the cesium phosphide CsP7 in Pbcm, #57 was studied in r2SCAN+rVV10, where its single-crystal elastic constant C11 equals 31.7 GPa, its single-crystal elastic constant C12 equals 5.9 GPa, its single-crystal elastic constant C13 equals 6.2 GPa, its single-crystal elastic constant C22 equals 31.3 GPa, its single-crystal elastic constant C23 equals 6.8 GPa and its single-crystal elastic constant C33 equals 81.1 GPa.